DFT results

Task: estimate the PBE result for Sn3Se2Te [P-3m1].
Answer: unit-cell volume (Z = 1) 176.6 Å³

Task: estimate the PET-MAD-S 1.6+D3(BJ) (machine-learned potential) result for YGaAlN₃ [Cm, no. 8].
Answer: unit-cell volume 304.5 Å³, number of formula units Z 4 and volume per atom 12.69 Å³